Simulation summary

Crystal, Symmetry, System, Theory, Result
SbAsSe3, "Pnma, #62", -, r2SCAN+rVV10, mean Bader basin volume V_Bader of Sb 24.7 Å³; mean Bader basin volume V_Bader of As 17.5 Å³; mean Bader basin volume V_Bader of Se 29.0 Å³
Ba3Sr4Sn4, "Immm, #71", -, DFT (r2SCAN), conduction-band effective mass along b 0.23 m0; electron effective mass along [100] 0.62 m0; electron effective mass along the c axis 1.3 m0
NiIBr4, "C2/c, #15", -, r2SCAN+U+rVV10, exfoliation energy (E_exf) 14.2 meV/Å^2; E_exfoliation 56 meV per atom; monolayer density of states at the Fermi level 0.32 per eV per atom; monolayer work function 6.55 eV
chlorine, "Cmce, #64", at 8 GPa, DFT (r2SCAN), calculated Eg (direct) 2.837 eV